PBE run on Ag2In2SeS3 (C2) finished: conventional cell volume = 417.4 Å³, number of formula units Z = 2, volume per atom = 26.09 Å³
r2SCAN run on Cs3ReO4 (I-42m) finished: cell volume (Z = 2) = 384.5 Å³
HSE06 run on Cs2NaAsCl6 (Fm-3m) finished: cell volume V = 1196 Å³, number of formula units Z = 4, volume per atom = 29.89 Å³
r2SCAN+rVV10 run on PoO(OH)2 (P212121) finished: unit cell volume (24 atoms) = 253.2 Å³, volume per atom = 10.55 Å³